{"compound": "ordered BaGa₀.₅Al₀.₅", "space_group": "R3m, no. 160", "method": "hybrid DFT (HSE06)", "electronic DOS in a window of about ±0.4 eV centered on the Fermi energy [states/eV per atom]": 0.619}
{"compound": "In5Ga3As8", "space_group": "C2/m", "system": "on the lattice of In5Ga3Sb8", "method": "DFT (r2SCAN)", "electronic DOS in a window of about ±0.4 eV centered on the Fermi energy [states/eV per atom]": 0.412}
{"compound": "In5Sn3", "space_group": "P4/mmm", "method": "r2SCAN+D3(BJ)", "electronic DOS in a window of about ±0.4 eV centered on the Fermi energy [states/eV per atom]": 0.446}
{"compound": "BiY₆Se₅", "space_group": "C2/m, no. 12", "system": "neutral B interstitial, 36-atom simulation cell", "method": "DFT (PBEsol)", "electronic DOS in a window of about ±0.4 eV centered on the Fermi energy [states/eV per atom]": 0.431}
{"compound": "CuZr₄N₂", "space_group": "P2₁/m, no. 11", "system": "substitutional W on the Zr site (16-fold site), 1 out of 16", "method": "r2SCAN+rVV10", "electronic DOS in a window of about ±0.4 eV centered on the Fermi energy [states/eV per atom]": 0.409}
{"compound": "YTaN2", "space_group": "R-3m", "system": "S substituting for N, 1 in 14", "method": "optB88-vdW", "electronic DOS in a window of about ±0.4 eV centered on the Fermi energy [states/eV per atom]": 0.340}
{"compound": "Ta2Nb2CN3", "space_group": "P-3m1", "method": "DFT (PBEsol)", "electronic DOS in a window of about ±0.4 eV centered on the Fermi energy [states/eV per atom]": 0.368, "polycrystalline shear modulus in the Voigt-Reuss-Hill approximation [GPa]": 146.5, "E_VRH [GPa]": 381.5, "C11 [GPa]": 494.6, "C12 [GPa]": 165.4, "C13 [GPa]": 275.0}
{"compound": "NiRu₂Hf₃", "space_group": "I4/mmm, no. 139", "system": "I4/mmm-type order, 56% pairs of dissimilar atoms", "method": "MS0", "electronic DOS in a window of about ±0.4 eV centered on the Fermi energy [states/eV per atom]": 0.570}